Formula & Space group & Theory & Result \\
\hline
silicon(IV) oxide (SiO$_{2}$) & Ima2, orthorhombic & GGA-PBEsol & cell volume V (24 atoms) 437.7 Å³; volume per atom 18.24 Å³ \\
AlGaSe5 & I-4 & r²SCAN & cell volume V (Z = 2) 354.0 Å³ \\
magnesium metagermanate (MgGeO$_{3}$) & C2/m, monoclinic & rigid-ion Morse (force field) & cell volume V 214.1 Å³; number of atoms in the cell 20 \\
Au$_{7}$PdCu & P$\bar{3}$1m, trigonal & PET-OMat-S (machine-learned potential) & cell volume V (Z = 2) 306.6 Å³ \\
HfZrSr$_{2}$O$_{6}$ & C2/m, monoclinic & r²SCAN & cell volume V 276.1 Å³; number of formula units Z 2 \\
AlNiNa$_{2}$O$_{4}$ & P$\bar{1}$, triclinic & r²SCAN+U & cell volume V (Z = 1) 76.72 Å³; volume per atom 9.590 Å³ \\
elemental rubidium (Rb) & I4/mmm, tetragonal & r²SCAN & cell volume V 189.7 Å³; number of atoms in the cell 2 \\
Mg$_{2}$SiS$_{4}$ & Fd$\bar{3}$m, cubic & GGA-PBEsol & cell volume V 1040 Å³; number of formula units Z 8 \\
Zn$_{3}$Mg$_{3}$S$_{2}$Te$_{3}$Se & Cm, monoclinic & r²SCAN & cell volume V 633.3 Å³; number of atoms in the cell 24; volume per atom 26.39 Å³ \\
ZnO & R3m & GGA-PBEsol & cell volume V (hexagonal axes) 211.9 Å³; number of atoms in the cell 18 \\
V$_{4}$In$_{3}$ZnO$_{16}$ & P2/m, monoclinic & r²SCAN+U & cell volume V (24 atoms) 317.0 Å³; volume per atom 13.21 Å³ \\
Ir2AgAs2Cl & I4/mmm & r²SCAN & cell volume V 256.4 Å³; number of atoms in the cell 12 \\
BiRuY & F$\bar{4}$3m, cubic & GGA-PBEsol & cell volume V 284.2 Å³; number of atoms in the cell 12; volume per atom 23.68 Å³ \\
CuLaBaSe$_{3}$ & Pnma, orthorhombic & r²SCAN+rVV10 & cell volume V (Z = 4) 661.4 Å³ \\
Zn$_{3}$Se$_{2}$Te & Imm2, orthorhombic & Stillinger-Weber (force field) & cell volume V (Z = 2) 296.9 Å³; volume per atom 24.74 Å³ \\
Na$_{2}$GeS$_{3}$ & Cmc2$_{1}$, orthorhombic & r²SCAN & cell volume V (Z = 4) 596.6 Å³ \\
germanium diphosphide (GeP$_{2}$) & Pa$\bar{3}$, cubic & PET-OMat-S (machine-learned potential) & cell volume V (12 atoms) 220.6 Å³ \\
TiMnLa$_{2}$O$_{6}$ & P4/mmm, tetragonal & CHGNet 0.3.0 (machine-learned potential) & cell volume V (10 atoms) 125.9 Å³; volume per atom 12.59 Å³ \\
ZnMg$_{3}$S$_{2}$SeTe & Pm, monoclinic & PET-OMat-S (machine-learned potential) & cell volume V (8 atoms) 205.4 Å³; volume per atom 25.67 Å³ \\
BiNbLi$_{2}$Se$_{6}$ & R$\bar{3}$, rhombohedral & AM05 & cell volume V (hexagonal axes) 708.3 Å³; number of formula units Z 3 \\
full-Heusler AuBa$_{2}$Sb & - & GGA-PBEsol & cell volume V (Z = 4) 534.9 Å³ \\
scheelite-type cerous arsenate & - & GGA-PBEsol & cell volume V 305.2 Å³; number of formula units Z 4 \\
FeCaF$_{5}$ & P2$_{1}$/c, monoclinic & PBE+U & cell volume V (Z = 4) 413.3 Å³; volume per atom 14.76 Å³ \\
Cr$_{4}$Fe$_{9}$Mg$_{3}$O$_{24}$ & R3, rhombohedral & r²SCAN & cell volume V (hexagonal axes, 120 atoms) 1182 Å³; volume per atom 9.850 Å³ \\